Q: What does PET-OMat-S (machine-learned potential) give for In5Sb3Se3 (Pmm2, No. 25)?
A: The softest optical mode frequency at q = 0 (negative if unstable) is 24.68 cm-1.

Q: What does PET-MAD-S 1.6 (machine-learned potential) give for Cu2GeSe3 (Cmc21, No. 36)?
A: The softest optical mode frequency at q = 0 (negative if unstable) is 47.35 cm-1, the orientation-averaged phonon thermal conductivity at room temperature is 3.720 W/mK and the isotropic average of the lattice thermal conductivity tensor at room temperature in the absence of isotopic disorder is 3.756 W/mK.
When Cu2GeSe3 (low-temperature modification) is measured, the thermal conductivity is 2.4 W/(m K) (sample with excess Se).